Simulation summary

1. La2Ru3CoZn4 (space group P-4m2): HSE12s (remark: doubtful) cell volume (10 atoms) 190.2 Å³
2. Mn2CuGa (space group P4/mmm): r²SCAN cell volume 54.96 Å³, number of atoms in the cell 4
3. HgMgTe2 (space group R3m): GGA-PBEsol cell volume (hexagonal axes) 407.8 Å³, number of formula units Z 3
4. SnGe (space group I-4m2): PET-OMAD-S (machine-learned potential) cell volume 90.15 Å³, number of formula units Z 2, volume per atom 22.54 Å³
5. Nb2CSe2 (space group C2/m): r²SCAN+D3(BJ) cell volume (Z = 2) 173.1 Å³, volume per atom 17.31 Å³
6. WTaSe2Te2 (space group P3m1): optB88-vdW cell volume 149.8 Å³, number of atoms in the cell 6
7. LiGePSe (space group R3m): HSE cell volume (hexagonal axes, 12 atoms) 257.1 Å³
8. Nb3Mo4Cr (space group P4/mmm): r²SCAN cell volume (Z = 1) 127.4 Å³, volume per atom 15.93 Å³